RbAg2PSeS3 (Cm) by HSE06 -> computed band gap 2.04 eV
B2 PdIn by r²SCAN -> incompressibility 134 GPa
ScCoSn (Pnma), (101) surface by RPBE (remark: on (101), next to Co and Sc) -> DFT-RPBE energy of side-by-side NH₃ dissociation products -1.07 eV
fergusonite PrNbO₄(22-1)/wurtz-stannite AgCd₂GaS₄(010) junction by r2SCAN+rVV10 -> W_sep 0.985 J/m2, shortest distance across the interface 2.29 Å, interface dipole potential step ΔV -0.375 eV